DFT results

Within r2SCAN+rVV10, monoclinic Li2ZnGeSe2S2 (C2) is found to have a unit cell volume of 340.0 Å³ and a number of formula units Z of 2.
tetragonal Na3WO4Cl (P4/nmm) was studied in r2SCAN meta-GGA, where its unit cell volume equals 295.9 Å³, its number of atoms in the cell equals 18 and its volume per atom equals 16.44 Å³.